Calculated properties

Formula	Space group	System	Method	Result
KScF<sub>4</sub>	#12	electron transport	HSE06 + SOC	peak thermoelectric power factor per relaxation time at 300 K 6.2 ×10¹⁰ W/(m K² s); peak thermoelectric power factor per relaxation time at 600 K 8.8 ×10¹⁰ W/(m K² s); peak thermoelectric power factor per relaxation time at 900 K 13 ×10¹⁰ W/(m K² s)
InGeTe3	P-31m	-	r2SCAN meta-GGA	electronic dielectric constant 11.80